{"compound": "AlGaP2", "space_group": "R3m, no. 160", "method": "PBE+D3(BJ)", "unit cell volume (hexagonal axes) [Å³]": 243.5, "number of atoms in the cell": 12, "volume per atom [Å³]": 20.29}
{"compound": "CaPt2In7", "space_group": "I4/mmm", "method": "DFT-r2SCAN", "unit cell volume [Å³]": 463.2, "number of atoms in the cell": 20}
{"compound": "alpha-AlC2Ti3", "method": "r2SCAN+rVV10", "unit cell volume [Å³]": 151.5, "number of atoms in the cell": 12}
{"compound": "Al5As6Ga3Sb2", "space_group": "Cm, no. 8", "method": "GFN1-xTB (tight binding)", "unit cell volume [Å³]": 746.1, "number of atoms in the cell": 32}
{"compound": "Al2CuPt", "space_group": "Cmmm, no. 65", "method": "DFT-r2SCAN", "unit cell volume (8 atoms) [Å³]": 109.9}
{"compound": "Al2As6In5P", "space_group": "Imm2, no. 44", "method": "DFT-PBEsol", "unit cell volume [Å³]": 732.7, "number of atoms in the cell": 28}
{"compound": "EuCu2Al3", "space_group": "P6/mmm", "method": "PET-OMat-S (machine-learned potential)", "unit cell volume (Z = 1) [Å³]": 105.4}
{"compound": "C2Si7Sn3", "space_group": "Cm, no. 8", "method": "PET-OMat-S (machine-learned potential)", "unit cell volume [Å³]": 448.7, "number of formula units Z": 2, "volume per atom [Å³]": 18.70}
{"compound": "B2Rh2Sr", "space_group": "Fddd, no. 70", "method": "DFT-r2SCAN", "unit cell volume (40 atoms) [Å³]": 603.6}
{"compound": "Heusler Co2SiTi", "method": "BLYP", "unit cell volume [Å³]": 197.6, "number of formula units Z": 4}
{"compound": "dizirconium silicide", "space_group": "P-62m, no. 189", "method": "DFT-r2SCAN", "unit cell volume (Z = 3) [Å³]": 178.5}
{"compound": "B2Mn2Si", "space_group": "Cmmm, no. 65", "method": "DFT-PBEsol", "unit cell volume (10 atoms) [Å³]": 83.40, "volume per atom [Å³]": 8.340}